* silver selenide Ag2Se in Cmcm: DFT (r2SCAN) net magnetic moment 0.00 μB per atom
* cesium iron oxide CsFeO2 in Fd-3m: hybrid DFT (HSE06) net magnetic moment 0.00 μB per atom
* lithium holmium cobalt oxide LiHo4CoO8 in C2/m: r2SCAN+U (remark: 4f moments left out) net magnetic moment 0.00 μB per atom
* sodium iron oxide Na2FeO3 in P1: r2SCAN+U net magnetic moment 0.22 μB per atom